DFT results

Gd6IrCl11 (C2/m); r2SCAN+rVV10; per-atom electron population of the occupied Cl(3p) states: 5.4; VBM-referenced center of mass of the occupied Cl 3p partial DOS: -5.60 eV
hexagonal Ba3CaGa3 (P63/mmc); DFT-r2SCAN; net spin moment: 0.0 Bohr magnetons per atom